Calculated properties

Within DFT (r2SCAN), Ru5AuAl6 [Immm] is found to have a unit-cell volume (Z = 2) of 325.0 Å³.

zinc-blende ZnS was studied in DFT-PBEsol, where its unit cell volume (Z = 4) equals 154.1 Å³ and its volume per atom equals 19.26 Å³.

Within DFT-PBEsol, Ti2RuGe2 [P4/mbm] is found to have a unit cell volume (Z = 2) of 151.0 Å³ and a volume per atom of 15.10 Å³.

Within r2SCANh, AgHg2BSe2S2 [Pmn21] is found to have a unit-cell volume of 357.0 Å³ and a number of formula units Z of 2.

Within DFT (r2SCAN), Zr2Sc4CoBi2 [Amm2] is found to have a volume of the conventional unit cell of 399.8 Å³ and a number of formula units Z of 2.

TiS3 [P21/m] was studied in revPBE, where its cell volume V equals 199.8 Å³ and its number of formula units Z equals 2.

BeCd2SSe2 [Imm2] was studied in PET-OMat-S (machine-learned potential), where its unit cell volume equals 287.5 Å³ and its number of atoms in the cell equals 12.

GdFe4B [P6/mmm] was studied in DFT (r2SCAN), where its conventional cell volume equals 158.9 Å³ and its number of formula units Z equals 2.

LiPd2Cu9 [P-3m1] was studied in DFT-PBEsol, where its unit cell volume (Z = 1) equals 144.0 Å³.

Within DFT (r2SCAN), CoPt2Zn [I4/mmm] is found to have a unit cell volume (Z = 2) of 110.9 Å³.

Within DFT (r2SCAN), V6GaSi [Pm-3] is found to have a volume of the unit cell (8 atoms) of 104.9 Å³.

Within MACE-MPA-0 (machine-learned potential), LiC2S2 [C2/m] is found to have a unit cell volume (20 atoms) of 393.4 Å³ and a volume per atom of 19.67 Å³.

CdMnOF2 [P-1] was studied in r2SCAN+U, where its volume of the unit cell (Z = 2) equals 136.4 Å³.

CaPb2SnTe4 [P2/m] was studied in SevenNet-l3i5 (machine-learned potential), where its cell volume equals 275.4 Å³ and its number of atoms in the cell equals 8.

Within hybrid DFT (HSE06), Y3PdAg2 [C2/m] is found to have a unit cell volume of 279.2 Å³ and a number of atoms in the cell of 12.

NaSr4B3N6 [Im-3m] was studied in HISS, where its unit-cell volume equals 424.4 Å³ and its number of formula units Z equals 2.